First-principles data

r2SCAN run on TiTa2N4 [R-3m] finished: shear modulus = 196 GPa, Young's modulus = 489 GPa
r2SCAN+U run on (001) Y2CoF8 surface [C2/m], F (out of 3 F) termination above Co, from the bulk band edges finished: surface electron affinity = 5.0 eV